DFT results

orthorhombic O₂₄VZr₁₁ in Pmm2 was studied in r²SCAN+U and HSE06, where its k²_max (thickness-shear mode) equals 22.4 %, its maximum effective transverse piezoelectric stress constant of a clamped thin film equals 3.67 C/m2 and its (e31,f²/ε)_max equals 19.3 GPa.
Within DFT (r2SCAN), MgHfO3 in R3c is found to have a k²_max (thickness-shear mode) of 2.8 %, a maximum effective transverse piezoelectric stress constant of a clamped thin film of 0.91 C/m2 and a (e31,f²/ε)_max of 5.7 GPa.
rhombohedral AlSbTeZn in R3m was studied in r²SCAN+rVV10 and r²SCAN, where its k²_max (thickness-shear mode) equals 0.2 %, its maximum effective transverse piezoelectric stress constant of a clamped thin film equals 0.11 C/m2 and its (e31,f²/ε)_max equals 0.1 GPa.
Within DFT (r2SCAN), orthorhombic GaO₆Sc₃ in Cmc2₁ is found to have a k²_max (thickness-shear mode) of 3.4 %, a maximum effective transverse piezoelectric stress constant of a clamped thin film of 0.67 C/m2 and a (e31,f²/ε)_max of 3.0 GPa.
orthorhombic Ag₂BaHfS₄ in I222 was studied in r²SCAN+rVV10 and r²SCAN, where its k²_max (thickness-shear mode) equals 2.8 %, its maximum effective transverse piezoelectric stress constant of a clamped thin film equals 0.32 C/m2 and its (e31,f²/ε)_max equals 0.86 GPa.
Within DFT (r2SCAN), rhombohedral OZn in R3m is found to have a k²_max (thickness-shear mode) of 12.9 %, a maximum effective transverse piezoelectric stress constant of a clamped thin film of 1.10 C/m2 and a (e31,f²/ε)_max of 13.6 GPa.
tetragonal Ag₂GaInS₄ in I-4 was studied in DFT (r2SCAN), where its k²_max (thickness-shear mode) equals 6.4 %, its maximum effective transverse piezoelectric stress constant of a clamped thin film equals 0.40 C/m2 and its (e31,f²/ε)_max equals 1.9 GPa.
Within DFT (r2SCAN), Ho3TaO7 in C2221 is found to have a k²_max (thickness-shear mode) of 0.2 %, a maximum effective transverse piezoelectric stress constant of a clamped thin film of 0.29 C/m2 and a (e31,f²/ε)_max of 0.42 GPa.